YPaPt<sub>2</sub> [Fm-3m, #225]; r2SCAN meta-GGA; M<sub>tot</sub> 1.1 μB per formula unit
MnPdO<sub>4</sub> [C2/m, #12]; r2SCAN meta-GGA (remark: not the ground state); total spin moment per formula unit 3.0 μB
cobalt(II,III) sulfide [C2/m, #12]; r2SCAN meta-GGA; total spin moment per formula unit 0.00 μB
CdZn<sub>15</sub>Si<sub>8</sub>O<sub>32</sub> [P1, #1]; r²SCANh; net moment per formula unit 0.00 μB
Sr<sub>2</sub>CuNiCoFeN<sub>4</sub> [P2<sub>1</sub>/m, #11]; r2SCAN meta-GGA; magnetic moment per formula unit 0.00 μB
Ge<sub>2</sub>Te [Cmcm, #63]; r²SCAN+D4; magnetic moment 0.00 μB per formula unit
VRh<sub>2</sub>Sn [I4/mmm, #139]; AM05 (remark: other calculations of this phase find no net moment); total magnetic moment 1.33 μB per formula unit
ScMnFe<sub>4</sub> [F-43m, #216]; DFT-LDA; M<sub>tot</sub> 9.93 μB per formula unit